[BLYP] orthorhombic lanthanum lutetium oxide: volume of the unit cell (20 atoms) = 308.6 Å³, volume per atom = 15.43 Å³
[PET-OMat-S (machine-learned potential)] TaRh₂Ni (space group #38): volume of the unit cell (16 atoms) = 224.4 Å³
[r²SCAN] Na₂ThOs₄Si₂P₂ (space group #139): volume of the unit cell (Z = 2) = 390.5 Å³
[r²SCAN] Fr₄ZnSb₂ (space group #166): volume of the unit cell (hexagonal axes, Z = 3) = 1170 Å³
[r2SCAN+D3(BJ)] Ba₂LiCu (space group #123): volume of the unit cell (4 atoms) = 141.3 Å³, volume per atom = 35.34 Å³
[GGA-PBEsol] rock-salt GeSe (space group Fm-3m): volume of the unit cell (8 atoms) = 171.8 Å³
[r2SCAN+rVV10] Sn₄SeS₃ (space group #8): volume of the unit cell = 399.5 Å³, number of formula units Z = 2, volume per atom = 24.97 Å³
[r²SCAN] Zr₂VCrGe₂ (space group #71) (remark: doubtful: the cells may be in different spin or electronic states, so their differences needn't come from the stated change): volume of the unit cell (12 atoms) = 206.4 Å³
[r²SCAN] Co2PdSn4 (space group R-3m): volume of the unit cell (hexagonal axes, 21 atoms) = 394.6 Å³, volume per atom = 18.79 Å³
[r²SCAN] CsMgCuSe₂ (space group #67): volume of the unit cell = 579.5 Å³, number of atoms in the cell = 20, volume per atom = 28.98 Å³
[SevenNet-l3i5 (machine-learned potential)] ZnHgF₃ (space group #167): volume of the unit cell (hexagonal axes, Z = 6) = 416.1 Å³
[LDA] ordered Mg₀.₂₅Cd₀.₇₅Se (space group #160): volume of the unit cell (hexagonal axes, 24 atoms) = 645.2 Å³, volume per atom = 26.88 Å³